{"compound": "TaHfSe₂Te₂", "space_group": "Pm", "system": "2D form, 2-layer slab", "method": "PBE+D3(BJ)", "energy of cleavage [J m-2]": 0.58}
{"compound": "half-Heusler BiNiY", "space_group": "F4̄3m", "method": "r2SCAN", "formation energy per atom [eV/atom]": -0.76}